Calculated properties

LaMg2Pd2 in I4/mmm, #139 was studied in r²SCAN, where its ε′(633 nm) equals -9.5 and its imaginary part of the dielectric function at 633 nm equals 10.
ordered NiIn0.5Ga2.5 in Immm, #71 was studied in r²SCAN, where its ε′(633 nm) equals -8.2 and its imaginary part of the dielectric function at 633 nm equals 30.
Within r²SCAN, Ta6Ru5Pt in Immm, #71 is found to have an ε′(633 nm) of 10 and an imaginary part of the dielectric function at 633 nm of 25.
δ-tungsten mononitride was studied in r²SCAN, where its ε′(633 nm) equals -13 and its imaginary part of the dielectric function at 633 nm equals 4.6.
Within r²SCAN, La6RuAg5 in Cmmm, #65 is found to have an ε′(633 nm) of 0.09 and an imaginary part of the dielectric function at 633 nm of 17.
Sc4NiIrCu2 in R-3m, #166 was studied in r²SCAN, where its ε′(633 nm) equals -0.51 and its imaginary part of the dielectric function at 633 nm equals 11.
RhPt3Ge2 in Pmc2_1, #26 was studied in r²SCAN, where its ε′(633 nm) equals 1.8 and its imaginary part of the dielectric function at 633 nm equals 23.
Y2MgIr4Sn3 in P-4m2, #115 was studied in r²SCAN, where its ε′(633 nm) equals 2.2 and its imaginary part of the dielectric function at 633 nm equals 15.
Within r2SCAN+rVV10, La6Ge3SeS2 in C2/m, #12 is found to have an ε′(633 nm) of 4.4 and an imaginary part of the dielectric function at 633 nm of 8.1.
Pd8ZnAl2 in Immm, #71 was studied in r²SCAN, where its ε′(633 nm) equals -6.1 and its imaginary part of the dielectric function at 633 nm equals 20.
Sc2RhPt in Fm-3m, #225 was studied in r²SCAN, where its ε′(633 nm) equals -6.8 and its imaginary part of the dielectric function at 633 nm equals 7.1.
Within r²SCAN, YZrIr in Pnma, #62 is found to have an ε′(633 nm) of 4.1 and an imaginary part of the dielectric function at 633 nm of 16.
Within r²SCAN, ordered Rh2ZnSn0.5Si0.5 in P4/mmm, #123 is found to have an ε′(633 nm) of 0.81 and an imaginary part of the dielectric function at 633 nm of 15.
Within r²SCAN, Sr4Mg3Ga2 in C2/m, #12 is found to have an ε′(633 nm) of -8.0 and an imaginary part of the dielectric function at 633 nm of 12.
Within r²SCAN, Ti5Ta5P6 in Amm2, #38 is found to have an ε′(633 nm) of 0.58 and an imaginary part of the dielectric function at 633 nm of 27.
Within r²SCAN, LaRhN3 in Cmmm, #65 is found to have an ε′(633 nm) of 4.9 and an imaginary part of the dielectric function at 633 nm of 13.